Calculated properties

| Formula | Symmetry | Method | Result |
|---|---|---|---|
| tetragonal LaIr₂As₂ | P4/nmm, no. 129 | r²SCAN | distance to the convex hull 9 meV per atom; E_coh 5.68 eV/atom; DOS at the Fermi level 0.46 per eV per atom; bare Sommerfeld coefficient 5.45 mJ/(mol K²); mass density 11.97 g/cm3; ΔH_f (incl. SOC) -0.878 eV/atom |
| tetragonal La₂Ni₄GaGe₃ | P4̄m2, no. 115 | r²SCAN | distance to the convex hull 0.0 meV per atom; E_coh 4.78 eV/atom; DOS at the Fermi level 0.70 per eV per atom; bare Sommerfeld coefficient 16.6 mJ/(mol K²); mass density 7.77 g/cm3 |
| hexagonal Mg₃Au | P6₃cm, no. 185 | r²SCAN | distance to the convex hull 0.0 meV per atom; E_coh 2.57 eV/atom; DOS at the Fermi level 0.28 per eV per atom; bare Sommerfeld coefficient 2.64 mJ/(mol K²); mass density 5.64 g/cm3; ΔH_f (incl. SOC) -0.454 eV/atom |
| monoclinic Cs₂As₂H₅ | Cc, no. 9 | r²SCAN | distance to the convex hull 96 meV per atom; E_coh 2.28 eV/atom; DOS at the Fermi level 0.00 per eV per atom; bare Sommerfeld coefficient 0.00 mJ/(mol K²); mass density 3.41 g/cm3 |
| orthorhombic Hf₂Ir₃Pt₃ | Pmmm, no. 47 | r²SCAN | distance to the convex hull 17 meV per atom; E_coh 7.38 eV/atom; DOS at the Fermi level 0.50 per eV per atom; bare Sommerfeld coefficient 9.36 mJ/(mol K²); mass density 20.17 g/cm3; ΔH_f (incl. SOC) -0.973 eV/atom |
| monoclinic MoCoSi | P2₁/m, no. 11 | r²SCAN | distance to the convex hull 47 meV per atom; E_coh 5.39 eV/atom; DOS at the Fermi level 0.56 per eV per atom; bare Sommerfeld coefficient 3.96 mJ/(mol K²); mass density 8.12 g/cm3 |
| monoclinic AgMn₄O₈ | C2/m, no. 12 | r2SCAN+U | distance to the convex hull 78 meV per atom; DOS at the Fermi level 0.20 per eV per atom; bare Sommerfeld coefficient 6.0 mJ/(mol K²); mass density 4.53 g/cm3 |
| tetragonal MgTi₂CoIr₂Al₂ | P4̄m2, no. 115 | r²SCAN | distance to the convex hull 38 meV per atom; E_coh 5.43 eV/atom; DOS at the Fermi level 0.42 per eV per atom; bare Sommerfeld coefficient 7.92 mJ/(mol K²); mass density 8.96 g/cm3; ΔH_f (incl. SOC) -0.775 eV/atom |
| cubic MnInCr₄S₈ | F4̄3m, no. 216 | r²SCAN | distance to the convex hull 11 meV per atom; E_coh 4.10 eV/atom; DOS at the Fermi level 0.34 per eV per atom; bare Sommerfeld coefficient 11.2 mJ/(mol K²); mass density 3.96 g/cm3 |
| Ca2Cu3 | Immm | r²SCAN | distance to the convex hull 6 meV per atom; E_coh 3.27 eV/atom; DOS at the Fermi level 0.46 per eV per atom; bare Sommerfeld coefficient 5.40 mJ/(mol K²); mass density 4.54 g/cm3 |
| monoclinic BaAg₂In₃ | C2/m, no. 12 | r²SCAN | distance to the convex hull 41 meV per atom; E_coh 2.85 eV/atom; DOS at the Fermi level 0.37 per eV per atom; bare Sommerfeld coefficient 5.28 mJ/(mol K²); mass density 7.34 g/cm3 |
| monoclinic ScPtSi₃ | P2/m, no. 10 | r²SCAN | distance to the convex hull 67 meV per atom; E_coh 5.44 eV/atom; DOS at the Fermi level 0.24 per eV per atom; bare Sommerfeld coefficient 2.80 mJ/(mol K²); mass density 6.39 g/cm3; ΔH_f (incl. SOC) -0.692 eV/atom |
| ScCu3Zn2 | P63/mmc | r²SCAN | distance to the convex hull 52 meV per atom; E_coh 3.31 eV/atom; DOS at the Fermi level 0.50 per eV per atom; bare Sommerfeld coefficient 7.08 mJ/(mol K²); mass density 7.14 g/cm3 |
| tetragonal Ca₂Ni₄InSb₃ | P4̄m2, no. 115 | r²SCAN | distance to the convex hull 31 meV per atom; E_coh 3.81 eV/atom; DOS at the Fermi level 0.55 per eV per atom; bare Sommerfeld coefficient 12.9 mJ/(mol K²); mass density 6.78 g/cm3; ΔH_f (incl. SOC) -0.525 eV/atom |
| orthorhombic Hf₂Ni₃Si₄ | Cmce, no. 64 | r²SCAN | distance to the convex hull 0.0 meV per atom; E_coh 5.80 eV/atom; DOS at the Fermi level 0.33 per eV per atom; bare Sommerfeld coefficient 7.02 mJ/(mol K²); mass density 8.98 g/cm3; ΔH_f (incl. SOC) -0.756 eV/atom |
| tetragonal Pd₈Zn₂P | P4/mmm, no. 123 | r²SCAN | distance to the convex hull 26 meV per atom; E_coh 3.99 eV/atom; DOS at the Fermi level 0.57 per eV per atom; bare Sommerfeld coefficient 14.9 mJ/(mol K²); mass density 10.43 g/cm3 |
| orthorhombic Ca₃Au₉In₂ | Immm, no. 71 | r²SCAN | distance to the convex hull 39 meV per atom; E_coh 3.56 eV/atom; DOS at the Fermi level 0.29 per eV per atom; bare Sommerfeld coefficient 9.5 mJ/(mol K²); mass density 11.66 g/cm3; ΔH_f (incl. SOC) -0.573 eV/atom |
| Ni5ZnTe | P4/mmm | r²SCAN | distance to the convex hull 104 meV per atom; E_coh 3.92 eV/atom; DOS at the Fermi level 0.38 per eV per atom; bare Sommerfeld coefficient 6.30 mJ/(mol K²); mass density 8.91 g/cm3; ΔH_f (incl. SOC) -0.055 eV/atom |
| monoclinic Tl₃PuBr₂Cl₆ | C2/m, no. 12 | r2SCAN+rVV10 | distance to the convex hull 90 meV per atom; E_coh 3.22 eV/atom; DOS at the Fermi level 0.53 per eV per atom; bare Sommerfeld coefficient 15.1 mJ/(mol K²); mass density 5.26 g/cm3; ΔH_f (incl. SOC) -1.383 eV/atom |
| Fe2CoAl | Pmmm | r²SCAN | distance to the convex hull 80 meV per atom; E_coh 4.62 eV/atom; DOS at the Fermi level 0.62 per eV per atom; bare Sommerfeld coefficient 5.84 mJ/(mol K²); mass density 6.96 g/cm3 |
| LaPd6As4 | P-6m2 | r²SCAN | distance to the convex hull 58 meV per atom; E_coh 4.25 eV/atom; DOS at the Fermi level 0.46 per eV per atom; bare Sommerfeld coefficient 11.9 mJ/(mol K²); mass density 9.38 g/cm3 |
| trigonal La₂Pd₉Sn₄ | P3̄m1, no. 164 | r²SCAN | distance to the convex hull 98 meV per atom; E_coh 4.50 eV/atom; DOS at the Fermi level 0.51 per eV per atom; bare Sommerfeld coefficient 18.0 mJ/(mol K²); mass density 9.47 g/cm3; ΔH_f (incl. SOC) -0.642 eV/atom |
| Gd3CuAl3Ge2 | P-62m | r²SCAN | distance to the convex hull 0.0 meV per atom; E_coh 4.52 eV/atom; DOS at the Fermi level 0.39 per eV per atom; bare Sommerfeld coefficient 8.28 mJ/(mol K²); mass density 7.01 g/cm3 |
| orthorhombic Y₂ScAg | Imm2, no. 44 | r²SCAN | distance to the convex hull 62 meV per atom; E_coh 3.89 eV/atom; DOS at the Fermi level 1.32 per eV per atom; bare Sommerfeld coefficient 12.44 mJ/(mol K²); mass density 5.18 g/cm3 |
| tetragonal BaMgPt₂Ga | I4̄m2, no. 119 | r²SCAN | distance to the convex hull 66 meV per atom; E_coh 4.44 eV/atom; DOS at the Fermi level 0.46 per eV per atom; bare Sommerfeld coefficient 5.45 mJ/(mol K²); mass density 9.49 g/cm3; ΔH_f (incl. SOC) -0.816 eV/atom |
| tetragonal Sr₂CaAg₂ | P4/mbm, no. 127 | r²SCAN | distance to the convex hull 4 meV per atom; E_coh 2.53 eV/atom; DOS at the Fermi level 0.74 per eV per atom; bare Sommerfeld coefficient 8.80 mJ/(mol K²); mass density 4.36 g/cm3 |
| Sr3Pt2Zn9 | Immm | r²SCAN | distance to the convex hull 70 meV per atom; E_coh 2.54 eV/atom; DOS at the Fermi level 0.39 per eV per atom; bare Sommerfeld coefficient 13.0 mJ/(mol K²); mass density 7.51 g/cm3; ΔH_f (incl. SOC) -0.394 eV/atom |
| Ni4Zn3Ge | I4/mmm | r²SCAN | distance to the convex hull 17 meV per atom; E_coh 3.60 eV/atom; DOS at the Fermi level 0.57 per eV per atom; bare Sommerfeld coefficient 10.80 mJ/(mol K²); mass density 8.93 g/cm3 |
| tetragonal PdCuAl₂ | P4/mmm, no. 123 | r²SCAN | distance to the convex hull 19 meV per atom; E_coh 4.36 eV/atom; DOS at the Fermi level 0.20 per eV per atom; bare Sommerfeld coefficient 1.84 mJ/(mol K²); mass density 6.84 g/cm3 |
| orthorhombic BaCoP | Cmce, no. 64 | r²SCAN | distance to the convex hull 34 meV per atom; E_coh 4.23 eV/atom; DOS at the Fermi level 0.34 per eV per atom; bare Sommerfeld coefficient 2.40 mJ/(mol K²); mass density 5.59 g/cm3 |
| tetragonal ZrAg₂Au | I4̄m2, no. 119 | r²SCAN | distance to the convex hull 82 meV per atom; E_coh 3.93 eV/atom; DOS at the Fermi level 0.61 per eV per atom; bare Sommerfeld coefficient 5.72 mJ/(mol K²); mass density 11.41 g/cm3; ΔH_f (incl. SOC) -0.233 eV/atom |
| orthorhombic La₂Ag₄Zn₃ | Fmmm, no. 69 | r²SCAN | distance to the convex hull 19 meV per atom; E_coh 2.93 eV/atom; DOS at the Fermi level 0.51 per eV per atom; bare Sommerfeld coefficient 10.71 mJ/(mol K²); mass density 8.15 g/cm3 |